Computed values

| Crystal | Symmetry | Theory | Result |
|---|---|---|---|
| chalcopyrite MgGeAs$_2$ | - | revPBE+D3(BJ) | cell volume 386.6 Å³; number of formula units Z 4; volume per atom 24.16 Å³ |
| magnesium titanium nitride (MgTi$_4$N$_5$) | Immm | hybrid DFT (HSE06) | volume of the conventional unit cell (20 atoms) 187.4 Å³; volume per atom 9.370 Å³ |
| chromium fluoride (CrF$_3$) | R$\bar{3}$c | hybrid DFT (HSE06) | volume of the unit cell (hexagonal axes) 299.8 Å³; number of formula units Z 6; volume per atom 12.49 Å³ |
| Ti2Al3InN6 | P1 | PET-OMAD-S (machine-learned potential) | unit cell volume 141.4 Å³; number of formula units Z 1 |
| MgY$_2$ intermetallic | I4/mmm | DFT (LDA) | unit cell volume 161.7 Å³; number of atoms in the cell 6 |
| rubidium thallium bromide (Rb$_4$TlBr$_5$) | I4 | MACE-MPA-0 (machine-learned potential) | cell volume V 842.1 Å³; number of formula units Z 2; volume per atom 42.10 Å³ |
| lanthanum manganese cobalt silicide (La$_2$MnCoSi$_6$) | Amm2 | MACE-MPA-0 (machine-learned potential) | unit cell volume 346.4 Å³; number of atoms in the cell 20 |
| Ga$_2$Al$_{10}$AsP$_7$Sb$_4$ | Cm | DFT (r2SCAN) | unit cell volume (48 atoms) 1126 Å³ |
| FePd3PtNi3 | P-4m2 | DFT (PBEsol) | conventional cell volume 102.4 Å³; number of atoms in the cell 8 |
| aluminum gold phosphide (AlAu$_5$P) | P4/mmm | PET-OMat-S (machine-learned potential) | unit cell volume (Z = 1) 125.8 Å³; volume per atom 17.98 Å³ |
| zirconium silicide (Zr$_2$Si) | P$\bar{6}$2m | DFT (r2SCAN) | volume of the conventional unit cell 178.5 Å³; number of atoms in the cell 9; volume per atom 19.83 Å³ |
| HfMnPt intermetallic | P$\bar{6}$2c | DFT (PBE) | unit-cell volume (18 atoms) 312.5 Å³ |